Task: estimate the GGA-PBEsol result for MoCr2InB4 in Pmmm.
Answer: unit-cell volume (Z = 1) 78.87 Å³

Q: What does r²SCAN+rVV10 give for HfMoSn2Se8 in C2/m?
A: The unit-cell volume (Z = 2) is 602.2 Å³.

Q: What does PET-OMat-S (machine-learned potential) give for Ag3TaS2Te2 in C2?
A: The unit-cell volume (16 atoms) is 449.0 Å³.

Task: estimate the PBE+D3(BJ) result for InSbNP in P3m1.
Answer: unit-cell volume (4 atoms) 90.06 Å³

Q: What does LDA give for ScBiSe3 in P21/m?
A: The unit-cell volume is 262.2 Å³, the number of atoms in the cell is 10 and the volume per atom is 26.22 Å³.

Q: What does r²SCAN+D3(BJ)-ATM give for BiSbSe3 in P21/m?
A: The unit-cell volume is 297.8 Å³ and the number of formula units Z is 2.

Q: What does LAK give for InBP2 in P-4m2?
A: The unit-cell volume (Z = 1) is 73.49 Å³.

Task: estimate the r²SCAN+rVV10 result for CsLuF4 in P-3m1.
Answer: unit-cell volume 209.4 Å³ and number of formula units Z 2

Task: estimate the OFR2 result for TaVB4 in P6/mmm.
Answer: unit-cell volume 50.74 Å³ and number of atoms in the cell 6

Q: What does r²SCAN give for Hf2FeP in P21/m?
A: The unit-cell volume (8 atoms) is 131.8 Å³.

Q: What does PET-OMAD-S (machine-learned potential) give for SrZnPd2Ga in I-4m2?
A: The unit-cell volume (10 atoms) is 195.7 Å³.

Q: What does r²SCAN give for Pb3CdTe4 in Cmmm?
A: The unit-cell volume (Z = 2) is 529.9 Å³.

Q: What does r²SCAN+rVV10 give for CsTaWN4 in P-3m1?
A: The unit-cell volume is 613.8 Å³ and the number of atoms in the cell is 28.

Task: estimate the EAM (force field) result for PtPdNi2 in R3m.
Answer: unit-cell volume (hexagonal axes) 155.9 Å³ and number of atoms in the cell 12

Task: estimate the PET-OMat-S (machine-learned potential) result for LiNbS2 in P-6m2.
Answer: unit-cell volume (Z = 1) 65.78 Å³

Q: What does LDA give for BaY3Pd in Pm-3m?
A: The unit-cell volume is 163.5 Å³ and the number of formula units Z is 1.

Task: estimate the r²SCAN result for Sr4Sb2Se in I4/mmm.
Answer: unit-cell volume (Z = 2) 548.6 Å³ and volume per atom 39.19 Å³

Task: estimate the r²SCAN result for Ca4Hf3O10 in I4/mmm.
Answer: unit-cell volume (Z = 2) 465.7 Å³

Q: What does GGA-PBEsol give for Zr3SiO8 in R-3m?
A: The unit-cell volume (hexagonal axes, Z = 3) is 364.7 Å³.

Q: What does EAM (force field) give for TiMo in Cmmm (remark: doubtful: it relaxed to a cell whose proportions differ from the given one's by over 8%)?
A: The unit-cell volume is 66.07 Å³, the number of atoms in the cell is 4 and the volume per atom is 16.52 Å³.

Q: What does r²SCAN give for CoNi2Ir in P2/m?
A: The unit-cell volume is 46.96 Å³, the number of atoms in the cell is 4 and the volume per atom is 11.74 Å³.

Task: estimate the GGA-PBEsol result for ordered SnS0.25Se0.25Te0.5 in Cmmm.
Answer: unit-cell volume 449.7 Å³, number of atoms in the cell 16 and volume per atom 28.11 Å³

Q: What does r²SCAN give for CaV2O5 in Cmcm?
A: The unit-cell volume (Z = 4) is 460.4 Å³.

Q: What does r²SCAN give for MnPd(CN)2 in R-3m?
A: The unit-cell volume (hexagonal axes) is 224.8 Å³ and the number of atoms in the cell is 18.

Q: What does SevenNet-l3i5 (machine-learned potential) give for Ag2In3 in C2/m (remark: doubtful: it relaxed to a cell whose proportions differ from the given one's by over 8%)?
A: The unit-cell volume is 228.2 Å³ and the number of formula units Z is 2.

Q: What does r²SCAN+rVV10 give for ReFeB2 in Amm2?
A: The unit-cell volume (Z = 2) is 72.47 Å³ and the volume per atom is 9.058 Å³.

Q: What does r²SCAN give for MnCu in P4/mmm?
A: The unit-cell volume is 25.88 Å³ and the number of atoms in the cell is 2.

Q: What does r²SCAN give for YWN3 in C2/c?
A: The unit-cell volume is 606.4 Å³ and the number of atoms in the cell is 40.

Q: What does PET-OMAD-S (machine-learned potential) give for In2SnSe4 in C2/m?
A: The unit-cell volume is 371.7 Å³, the number of atoms in the cell is 14 and the volume per atom is 26.55 Å³.

Task: estimate the SevenNet-0 (machine-learned potential) result for titanium dioxide (TiO2) in Pnma.
Answer: unit-cell volume 205.5 Å³ and number of atoms in the cell 12

Task: estimate the PBEsol+D3 result for SrGaSiH in P3m1.
Answer: unit-cell volume (4 atoms) 71.49 Å³

Q: What does LDA give for MoAs in P63/mmc?
A: The unit-cell volume is 62.48 Å³ and the number of atoms in the cell is 4.